First-principles data

crystal	symmetry	functional	remark	result
BaPdS2	Cmcm, No. 63	r2SCAN meta-GGA	-	cell volume (Z = 4) 413.2 Å³; volume per atom 25.83 Å³
Sn2CrTe2F2	P-4m2	r2SCAN meta-GGA	not the ground state	unit cell volume 162.9 Å³; number of formula units Z 1
Hf5In3N3	R3m, No. 160	r2SCAN meta-GGA	-	conventional cell volume (hexagonal axes) 548.5 Å³; number of formula units Z 3
Pb2Sn2TeSSe2	Pm	HSE06 hybrid DFT	-	conventional cell volume 238.6 Å³; number of formula units Z 1
TlGaSeTe	P-6m2, No. 187	DFT-LDA	-	unit cell volume 234.6 Å³; number of formula units Z 2; volume per atom 29.33 Å³
AgInSeS	I212121	LAK	-	conventional cell volume 444.3 Å³; number of formula units Z 4; volume per atom 27.77 Å³
BaCdSbH	P4/nmm, No. 129	r2SCAN+rVV10	-	cell volume V 199.9 Å³; number of atoms in the cell 8
Al5Sb2P2As	C2	DFT (PBE)	-	unit cell volume 494.9 Å³; number of formula units Z 2
BiRh3S6	P2_1/c, No. 14	r2SCAN+rVV10	-	volume of the unit cell 1461 Å³; number of formula units Z 8
RbO4Cl	F-43m, No. 216	r2SCAN meta-GGA	-	cell volume (Z = 4) 440.7 Å³; volume per atom 18.36 Å³
LiZnN	F-43m	HSE06 hybrid DFT	-	cell volume 115.3 Å³; number of formula units Z 4
V3B4	Immm, No. 71	PET-MAD-S 1.6 (machine-learned potential)	-	unit cell volume 118.0 Å³; number of formula units Z 2
In5AlP5As	P3m1	DFT (PBEsol)	-	unit cell volume 299.7 Å³; number of formula units Z 1
SnGe	P6_3/mmc, No. 194	GFN1-xTB (tight binding)	doubtful: it relaxed to a cell whose proportions differ from the given one's by over 8%	volume of the unit cell 85.56 Å³; number of formula units Z 2
LiGd7Cu15TaO32	P1	r2SCAN+U	-	unit cell volume (56 atoms) 611.5 Å³
IrCo	Pm, No. 6	PET-OMat-S (machine-learned potential)	-	cell volume V 77.50 Å³; number of formula units Z 3; volume per atom 12.92 Å³
Sc2SnP	Cmcm, No. 63	HSE06 hybrid DFT	-	unit cell volume 341.0 Å³; number of formula units Z 4
PdIn2	R-3m, No. 166	PET-MAD-S 1.6 (machine-learned potential)	-	unit cell volume (hexagonal axes) 187.8 Å³; number of atoms in the cell 9; volume per atom 20.87 Å³
monoclinic CaC2-II	-	DFT (PBEsol)	-	volume of the conventional unit cell 186.2 Å³; number of atoms in the cell 12
zinc-blende AlP	-	PBE+D3(BJ)	-	unit cell volume (8 atoms) 163.6 Å³; volume per atom 20.45 Å³
MgCd2ZnTeSe3	P1	DFT (PBEsol)	-	conventional cell volume 220.1 Å³; number of atoms in the cell 8; volume per atom 27.51 Å³
CoPd3Ge2Si2	Pm	PET-OMat-S (machine-learned potential)	-	conventional cell volume 119.9 Å³; number of formula units Z 1; volume per atom 14.98 Å³
anatase-type SnO2	-	MACE-MPA-0 (machine-learned potential)	-	unit-cell volume (Z = 4) 169.4 Å³
CuV2O6	Pm, No. 6	r2SCAN+U	-	volume of the conventional unit cell 101.0 Å³; number of atoms in the cell 9
SrGeAs2O8	C2/m	DFT-LDA	-	unit cell volume (24 atoms) 305.5 Å³
ZrMoN2	P-6m2, No. 187	DFT (PBEsol)	-	cell volume V (4 atoms) 42.85 Å³
Cd5ZnS2Se4	P3m1	PBE+D3	-	volume of the conventional unit cell 313.3 Å³; number of atoms in the cell 12; volume per atom 26.11 Å³
Hf3Ta3GeSi2	P-62m, No. 189	DFT-LDA	-	volume of the conventional unit cell (9 atoms) 153.4 Å³; volume per atom 17.04 Å³
Ba2ZnAs2	Ibam, No. 72	HSE06 hybrid DFT	-	unit cell volume (20 atoms) 615.4 Å³
Cu2As2O7	C2/m	r2SCAN meta-GGA	-	volume of the conventional unit cell (Z = 2) 256.7 Å³
RhNiSi4	R-3m, No. 166	r2SCAN meta-GGA	-	volume of the unit cell (hexagonal axes) 251.6 Å³; number of formula units Z 3
LaPtSn	F-43m, No. 216	HSE06 hybrid DFT	-	cell volume V 322.1 Å³; number of atoms in the cell 12